First-principles data

With r2SCAN, we obtain for ScBeC (P63/mmc) a volume of the conventional unit cell of 60.96 Å³, a number of atoms in the cell of 6 and a volume per atom of 10.16 Å³.
Calculations on Ti6WMoC4 (R3m) with HSE03+SOC yield a cell volume (hexagonal axes) of 456.1 Å³ and a number of formula units Z of 3.
Calculations on ordered Hf0.75Zr0.25O2 (Pm) with r2SCAN yield a volume of the unit cell (12 atoms) of 119.5 Å³.
Calculations on Nb2PdB6 (P6/mmm) with r2SCAN yield a unit cell volume of 83.88 Å³ and a number of atoms in the cell of 9.
With PBEsol, we obtain for Ba3Ta2TiO9 (P-3m1) a cell volume of 198.2 Å³ and a number of atoms in the cell of 15.
Calculations on BeZnS2 (P-4m2) with PET-OMAD-S (machine-learned potential) yield a unit cell volume of 66.29 Å³ and a number of atoms in the cell of 4.
With MACE-MPA-0 (machine-learned potential), we obtain for BaSnO3 (R-3) a conventional cell volume (hexagonal axes, Z = 6) of 507.0 Å³.
With MACE-MPA-0 (machine-learned potential), we obtain for Ga3AlO6 (R3) a unit cell volume (hexagonal axes) of 289.0 Å³ and a number of formula units Z of 3.
Calculations on rhombohedral GeTe with PBEsol yield a unit cell volume (hexagonal axes, 6 atoms) of 156.2 Å³ and a volume per atom of 26.04 Å³.
With optPBE-vdW, we obtain for ScBiS (P4/nmm) a unit cell volume of 145.1 Å³ and a number of atoms in the cell of 6.
With r2SCAN, we obtain for Ca5Au3 (I4/mcm) a conventional cell volume (Z = 4) of 888.0 Å³.
Calculations on AuCd-type MoPt with LDA yield a unit cell volume (Z = 2) of 58.81 Å³.
Calculations on InSeBr (P21/m) with r²SCAN+rVV10 yield a cell volume of 169.9 Å³, a number of atoms in the cell of 6 and a volume per atom of 28.32 Å³.
Calculations on TlAg3HfS4 (P-43m) with r²SCAN+rVV10 yield a cell volume of 240.1 Å³, a number of formula units Z of 1 and a volume per atom of 26.68 Å³.
With PET-OMat-S (machine-learned potential), we obtain for Cu3AgHf2S4Se2 (P1) a cell volume V of 264.9 Å³, a number of atoms in the cell of 12 and a volume per atom of 22.08 Å³.
Calculations on CaH2 (Fm-3m) with MS2 yield a unit-cell volume of 159.6 Å³, a number of atoms in the cell of 12 and a volume per atom of 13.30 Å³.
With r2SCAN, we obtain for La6GaSi2 (Immm) a volume of the unit cell (Z = 4) of 1092 Å³.
Calculations on TiInSeS (R3m) with PBEsol yield a unit cell volume (hexagonal axes, 12 atoms) of 246.3 Å³.
With r2SCAN, we obtain for BaIr2Ge2 (P21/c) a volume of the conventional unit cell of 439.0 Å³ and a number of formula units Z of 4.
With r²SCAN+D4, we obtain for CsRb3P2Br10 (Pmm2) a unit cell volume of 573.7 Å³ and a number of formula units Z of 1.
With vdW-DF2, we obtain for CsRhSe2 (P-3m1) a unit-cell volume (4 atoms) of 115.2 Å³.
Calculations on YGaSi2O7 (C2) with PET-OMAD-S (machine-learned potential) yield a cell volume V (Z = 2) of 250.3 Å³ and a volume per atom of 11.38 Å³.
With r2SCAN, we obtain for CaGe3Te4 (Pm) a unit-cell volume (Z = 1) of 231.9 Å³.
With r2SCAN, we obtain for Yb2FeS4 (Fd-3m) a volume of the unit cell (Z = 8) of 1273 Å³ and a volume per atom of 22.74 Å³.